- rhombohedral KNdSe2 [R-3m, rhombohedral]: PBEsol+SOC (remark: another spin order may be lower) magnetic moment 2.97 μB/formula unit
- hexagonal HfReSi [P-62m, hexagonal]: r²SCAN+rVV10 magnetic moment 0.00 μB/formula unit
- monoclinic Ag2CuMnO4 [C2, monoclinic]: PBE magnetic moment 2.0 μB/formula unit
- monoclinic WO3(N2O4) [P2_1, monoclinic]: r²SCAN+rVV10 magnetic moment 0.00 μB/formula unit
- rhombohedral MgMnC2O6 [R-3, rhombohedral]: optB88-vdW+U (remark: other calculations of this phase find no net moment) magnetic moment 5.0 μB/formula unit
- tetragonal LiMn3O2F3 [P-4m2, tetragonal]: r²SCAN+U magnetic moment 0.00 μB/formula unit
- trigonal CrS2 [P-3m1, trigonal]: SCAN magnetic moment 2.17 μB/formula unit
- tetragonal Y5Ni2Sb [I4/mcm, tetragonal]: PBE magnetic moment 0.00 μB/formula unit
- monoclinic KFeSi2O6 [C2/c, monoclinic]: PBE+U magnetic moment 0.00 μB/formula unit
- orthorhombic BiPS4 [Ibca, orthorhombic]: r²SCAN+rVV10 magnetic moment 0.00 μB/formula unit
- cubic Ni2CoSn [F-43m, cubic]: rev-vdW-DF2 (remark: another spin order may be lower) magnetic moment 0.77 μB/formula unit
- Fe3S4 [Fd-3m]: HSE12 (remark: doubtful) magnetic moment 2.11 μB/formula unit
- monoclinic RbNH2SO3 [Cm, monoclinic]: r²SCAN magnetic moment 0.00 μB/formula unit
- orthorhombic BaAu2GeSe4 [I222, orthorhombic]: r²SCAN+rVV10 magnetic moment 0.00 μB/formula unit
- cubic Sr3MgO [Pm-3m, cubic]: r²SCAN+rVV10 (remark: the magnetic order is undecided) magnetic moment 0.34 μB/formula unit
- trigonal MnSnNBi [P3m1, trigonal]: RPBE (remark: not the ground state) magnetic moment 4.00 μB/formula unit
- LiMg6ScGa8Al8O32 [P1]: r²SCAN magnetic moment 0.00 μB/formula unit
- half-Heusler HfCoAs: r²SCAN magnetic moment 0.00 μB/formula unit
- Na3Cr2H9 [P-3m1]: r²SCAN magnetic moment 0.00 μB/formula unit
- Mn2Pt9As [P4/mmm]: r²SCAN magnetic moment 10.14 μB/formula unit
- tetragonal Ba2PdZn3As4 [P-4m2, tetragonal]: r²SCAN+rVV10 magnetic moment 0.00 μB/formula unit
- tetragonal PbF4 [I4/mmm, tetragonal]: PBE magnetic moment 0.00 μB/formula unit
- monoclinic NiAu [C2/m, monoclinic]: PBE magnetic moment 0.48 μB/formula unit
- orthorhombic LiCN [Pnma, orthorhombic]: r²SCAN magnetic moment 0.00 μB/formula unit